First-principles data

| Crystal | Symmetry | Case | Functional | Remark | Result |
|---|---|---|---|---|---|
| CsKNaAs | P-3m1 | - | r2SCAN | - | frequency of the lowest Γ-point optical mode (negative values denote imaginary frequencies) 39.97 cm⁻¹ |
| type-II clathrate silicon | - | at 600 K | r2SCAN | - | 100 × F_cubic/F_harmonic at classical thermal displacements 21; percentage of the inverse lifetime of heat-carrying phonons due to four-phonon collisions 10; percentage contribution of tunneling to thermal conductivity 2 |
| cubic CdSe(110)/tetragonal CuAlTe2(110) heterojunction | - | - | r2SCAN+rVV10 with HSE06 band edges | - | VBO (film relative to the substrate) -0.89 eV |
| TaNi2In | Fm-3m | - | PET-OMat-S (machine-learned potential) | without LO-TO splitting | highest phonon wavenumber at q = 0 (without LO–TO splitting) 193 cm⁻¹ |
| V6RuIr5 | Cmmm | 99Ru Mössbauer effect | r2SCAN | - | isomer shift (IS) at the Ru site relative to Ru metal 0.05 mm/s; electric quadrupole interaction parameter eQV_zz for ruthenium 0.45 mm/s; ruthenium electric field gradient (Vzz) 5.84 ×10²¹ V/m²; EFG asymmetry parameter η at the Ru site 0.24 |
| KBa2SbO5 | Immm | on the lattice of KBa2BiO5 | PBEsol | - | frequency of the lowest Γ-point optical mode (negative values denote imaginary frequencies) -39.85 cm⁻¹; mean electronic dielectric constant ε∞ 3.869; long-wavelength index of refraction (isotropic average) 1.967 |
| zinc-blende InP | F-43m | Be on In's site next to P on In's site | HSE06 | - | association energy for Be_{In}′ + P_{In}^•• -> (Be_{In}–P_{In})^• (energy cost of separating the pair) 0.49 eV; association energy for Be_{In}′ + P_{In}^• -> (Be_{In}–P_{In})^× (energy cost of separating the pair) 0.34 eV; association energy for Be_{In}′ + P_{In}^× -> (Be_{In}–P_{In})′ (energy cost of separating the pair) 0.17 eV |
| Mg6Al2N | Fm-3m | - | HSEsol+SOC | - | calculated bandgap energy 0.00 eV |
| CaMgGe2O6 | C2/c | (001) surface, ending in O over O, O and Ge | r2SCAN | - | surface energy per unit area 1.11 J/m² |
| FrAgCu2Se2 | C2/m | - | HSE06 | - | calculated bandgap energy 2.63 eV |
| ThSe2Cl2 | C2/m | +3% biaxial strain in the (001) plane, other dimensions held | rVV10 | - | frequency of the lowest Γ-point optical mode (negative values denote imaginary frequencies) 31.53 cm⁻¹ |
| tetragonal BaCu2O2(001)/cubic TiPtGe(100) heterojunction | - | - | r2SCAN+rVV10 with HSE06 band edges | - | VBO (film relative to the substrate) -2.10 eV; CBO (film relative to the substrate) -1.02 eV |
| Ag2AuAsS4 | I-4 | - | HSE06 + spin-orbit coupling | - | Seebeck coefficient at zero doping and 600 K with 1/τ(E) ∝ DOS(E) -691 μV/K; Seebeck coefficient at zero doping and 900 K with 1/τ(E) ∝ DOS(E) -441 μV/K |
| cubic ThTe(110)/cubic MgO(100) interface | - | - | r2SCAN+rVV10 | this method failed a lab check: work of separation | ideal work of separation 0.661 J/m² |
| Ca2AgScSe4 | P2/m | - | r2SCAN | - | minimum scandium–selenium bond distance d_min 2.73 angstrom; minimum silver–selenium bond distance d_min 2.86 angstrom; minimum calcium–selenium bond distance d_min 2.87 angstrom |
| strontium iodide (SrI2) | Fm-3m | - | r2SCAN, harmonic | - | lowest zone-centre optical mode frequency calculated with r2SCAN (negative if imaginary) 83 cm⁻¹; ω_max(Γ) (r2SCAN, no LO-TO splitting) 84 cm⁻¹; lowest r2SCAN vibrational frequency among modes that double the unit cell (negative for an imaginary mode) -12 cm⁻¹; r2SCAN imaginary soft-mode frequency (most negative value, 0 if none) -12 cm⁻¹; highest frequency in the r²SCAN phonon dispersion 133 cm⁻¹ |
| ZrAuZn11 | C2/m | - | r2SCAN | - | spectral width of the hyperbolic regime 0.00 eV; average interband contribution to Im(ε) in the 800–2500 nm range 44 |
| CuZn4 | Cm | - | r2SCAN | - | copper electric field gradient (Vzz) -1.83 ×10²¹ V/m²; EFG asymmetry parameter η at the Cu site 0.94; size of the Cu NMR quadrupolar coupling CQ 9.75 MHz; frequency of the uppermost Cu NQR line 5.55 MHz |
| Sm3MnAlS7 | P6_3 | - | r2SCAN | - | constant-volume specific heat capacity at 298 K 0.359 J/(g K) |
| Sr0.933Ag0.067O | Fm-3m | random alloy | r2SCAN | - | mixing enthalpy 11.0 meV per atom; mixing enthalpy interaction parameter 0.353 eV per shared site; net magnetic spin moment μ_spin 0.03 μB per atom; calculated density 5.15 g cm⁻³; relative volume of mixing ΔV_mix/V_Vegard 0.6 % |
| RbAgYBr6 | C2 | - | r2SCAN+rVV10 | - | E_above_hull 63 meV per atom; cohesion energy 3.38 eV/atom; calculated density 3.94 g cm⁻³ |
| LaNiPdAs2 | I-4m2 | - | HSE06 | - | average volume per atom 18.2 Å³ per atom |
| amorphous Zr76Fe24 | - | - | r2SCAN | a learned potential made the glass | mass density (ρ) 6.77 g cm⁻³ |
| Ga5As3Se3 | Pmm2 | vacancy on the gallium sublattice (V_{Ga}), site 1a at 0 0 0 | r2SCAN+rVV10 with HSE06 band edges | further charges may be stable | no-phonon line energy for electron trapping by the defect in charge state +1 0.84 eV; relaxation energy for electron capture in charge state +1 0.62 eV; average phonon energy for electron capture in charge state +1 8 meV; lower bound on the HR factor for electron capture at charge +1 72.9; classical nonradiative multiphonon (NMP) barrier for electron capture in charge state +1 0.02 eV |